Calculated properties

C10H6Cl6CoN2 (space group P-4b2) / r²SCAN+rVV10 / nearest neighbours (C–H): 1.08 Å / nearest neighbours (C–N): 1.34 Å / nearest neighbours (C–C): 1.39 Å / nearest neighbours (C–Cl): 1.73 Å / nearest neighbours (Co–N): 2.15 Å / nearest neighbours (Co–Cl): 2.44 Å
Ru2NbAl (space group P4/mmm) / r²SCAN / nearest neighbours (Ru–Al): 2.66 Å / nearest neighbours (Ru–Nb): 2.66 Å
Rh5Cu2SiB2 (space group P4/mbm) / r²SCAN / nearest neighbours (Rh–B): 2.13 Å / nearest neighbours (Rh–Si): 2.46 Å / nearest neighbours (Cu–B): 2.54 Å
PrGaO3 (space group Pnma) / r²SCAN / nearest neighbours (Ga–O): 1.98 Å / nearest neighbours (Pr–O): 2.39 Å
K2LaSmS4 (space group P2/m) / r²SCAN+rVV10 / nearest neighbours (Sm–S): 2.82 Å / nearest neighbours (La–S): 2.89 Å / nearest neighbours (K–S): 3.18 Å
Rh2ZnSn2 (space group P4/mbm) / r²SCAN / nearest neighbours (Rh–Sn): 2.65 Å / nearest neighbours (Rh–Zn): 2.66 Å
W3Rh3Pt2 (space group Pmmm) / r²SCAN / nearest neighbours (Rh–Pt): 2.71 Å / nearest neighbours (W–W): 2.71 Å / nearest neighbours (W–Rh): 2.72 Å
Li4V2F9 (space group P-3c1) / r²SCAN+U / nearest neighbours (V–F): 1.96 Å / nearest neighbours (Li–F): 1.97 Å